DFT results

compound, symmetry, theory, result
orthorhombic InSbO4 (indium antimonate), Cmmm, r2SCAN meta-GGA, per-axis rms displacement of In atoms from equilibrium at 298 K 0.062 angstrom; per-axis rms displacement of Sb atoms from equilibrium at 298 K 0.055 angstrom; per-axis rms displacement of O atoms from equilibrium at 298 K 0.079 angstrom
rhombohedral Ba2NiRuO6, R-3m, r2SCAN+U, per-axis rms displacement of Ba atoms from equilibrium at 298 K 0.088 angstrom; per-axis rms displacement of Ni atoms from equilibrium at 298 K 0.069 angstrom; per-axis rms displacement of Ru atoms from equilibrium at 298 K 0.063 angstrom; per-axis rms displacement of O atoms from equilibrium at 298 K 0.097 angstrom